Q: What does DFT (r2SCAN) give for 211 MAX phase AlNb2C?
A: The unit cell volume (8 atoms) is 116.4 Å³.

Task: estimate the vdW-DF-cx result for gamma-titanium monoaluminide (P4/mmm).
Answer: unit cell volume 31.80 Å³ and number of formula units Z 1

Q: What does r2SCANh give for Na3B3As2O9 (P21/c)?
A: The unit cell volume is 825.5 Å³ and the number of atoms in the cell is 68.

Task: estimate the SevenNet-0 (machine-learned potential) result for Ir6VTi (P-6m2).
Answer: unit cell volume 115.0 Å³ and number of formula units Z 1

Task: estimate the DFT (PBEsol) result for In2B2PSb3 (R3m).
Answer: unit cell volume (hexagonal axes) 557.1 Å³ and number of formula units Z 3

Task: estimate the MACE-MPA-0 (machine-learned potential) result for Si2GeO6 (C2).
Answer: unit cell volume (Z = 2) 244.8 Å³

Q: What does DFT (r2SCAN) give for RuAgCa2O6 (R3)?
A: The unit cell volume (hexagonal axes) is 376.2 Å³ and the number of atoms in the cell is 30.

Task: estimate the PBE+D3(BJ) result for ZrHfSe2Te2 (Pm).
Answer: unit cell volume 158.4 Å³ and number of formula units Z 1

Task: estimate the DFT (PBEsol) result for TaSbO5 (Cmcm).
Answer: unit cell volume 509.2 Å³ and number of atoms in the cell 28

Q: What does DFT (PBEsol) give for FeW (Cmmm)?
A: The unit cell volume is 154.7 Å³ and the number of formula units Z is 6.

Task: estimate the DFT (r2SCAN) result for ZnTe (F-43m).
Answer: unit cell volume 228.5 Å³, number of formula units Z 4 and volume per atom 28.57 Å³

Task: estimate the SevenNet-0 (machine-learned potential) result for ordered SrZr0.5Ti0.5O3 (P4/mmm).
Answer: unit cell volume (10 atoms) 135.2 Å³

Q: What does DFT (LDA) give for IrCoZnGa (F-43m)?
A: The unit cell volume is 196.3 Å³ and the number of formula units Z is 4.

Task: estimate the PET-MAD-S 1.6 (machine-learned potential) result for Ti2TaHfN2 (Pm).
Answer: unit cell volume 79.31 Å³ and number of formula units Z 1

Q: What does DFT (r2SCAN) give for NaLiLa2Hf4O12 (P1)?
A: The unit cell volume is 260.0 Å³, the number of atoms in the cell is 20 and the volume per atom is 13.00 Å³.

Task: estimate the r2SCAN+rVV10 result for Mn3Na2Cl8 (R-3m).
Answer: unit cell volume (hexagonal axes) 912.6 Å³ and number of atoms in the cell 39